Compound	Space group	Theory	DOS at E<sub>F</sub> [per eV per atom]
Pt<sub>6</sub>RuNi<sub>5</sub>	No. 71	r2SCAN meta-GGA	0.94
Ni2Cu3Au4	C2/m	r2SCAN meta-GGA	0.43
ordered Ta<sub>0.5</sub>Nb<sub>2.5</sub>Sb	No. 115	r2SCAN meta-GGA	0.32
Co<sub>9</sub>LaSi<sub>4</sub>	No. 140	r2SCAN meta-GGA	0.39
AuAg<sub>2</sub>Pd<sub>3</sub>	No. 11	r2SCAN meta-GGA	0.52
Fe<sub>8</sub>Ti<sub>3</sub>Si	No. 160	r2SCAN meta-GGA	0.56
Pd<sub>5</sub>La<sub>3</sub>	No. 63	r2SCAN meta-GGA	0.45
Ga<sub>3</sub>PtPdRhSc<sub>3</sub>	No. 174	r2SCAN meta-GGA	0.68
IrYbGe	No. 62	r2SCAN meta-GGA	1.57
AlZn<sub>2</sub>RhY<sub>4</sub>	No. 166	r2SCAN meta-GGA	0.54
BiAu<sub>2</sub>Ag	No. 123	r2SCAN meta-GGA	0.30
Pt<sub>4</sub>Pd<sub>3</sub>Fe	No. 12	r2SCAN meta-GGA	0.85
GaPt<sub>3</sub>Mg<sub>2</sub>	No. 166	r2SCAN meta-GGA	0.23
Al<sub>22</sub>Y<sub>3</sub>La<sub>3</sub>	No. 8	r2SCAN meta-GGA	0.30
Sn<sub>2</sub>IrLa	No. 63	r2SCAN meta-GGA	0.32
ordered Zr<sub>0.6</sub>Ti<sub>0.4</sub>	No. 15	r2SCAN meta-GGA	0.85
AuSr<sub>2</sub>Si<sub>3</sub>	No. 69	r2SCAN meta-GGA	0.11
NbCaSr<sub>2</sub>O<sub>6</sub>	No. 12	r2SCAN meta-GGA	0.60
ordered Zr<sub>0.5</sub>Ti<sub>0.5</sub>Pd	No. 11	r2SCAN meta-GGA	0.76
Ta5Nb2V	Pbam	r2SCAN meta-GGA	1.16
RhNb<sub>7</sub>	No. 166	r2SCAN meta-GGA	0.74
MnWHf	No. 74	r2SCAN meta-GGA	0.45
Na<sub>3</sub>SrB<sub>2</sub>O<sub>6</sub>	No. 164	r2SCAN meta-GGA	0.34
NbTiSi<sub>2</sub>Sb<sub>2</sub>	No. 99	r2SCAN meta-GGA	0.31
Pd<sub>3</sub>NiSc<sub>4</sub>	No. 123	r2SCAN meta-GGA	0.62
RhPt2Al3	P4/mmm	r2SCAN meta-GGA	0.34
ZnPt<sub>4</sub>Gd<sub>2</sub>Si<sub>3</sub>	No. 115	r2SCAN meta-GGA	0.44
Au<sub>3</sub>Ag<sub>2</sub>Ca<sub>2</sub>	No. 12	r2SCAN meta-GGA	0.29
Ga<sub>2</sub>Au<sub>2</sub>MgCa	No. 164	r2SCAN meta-GGA	0.34
BiAgMg	No. 160	r2SCAN+rVV10	0.22
CoFeVGe	No. 216	r2SCAN meta-GGA	0.30
GaZn<sub>3</sub>Pt<sub>2</sub>Ca<sub>2</sub>	No. 8	r2SCAN meta-GGA	0.44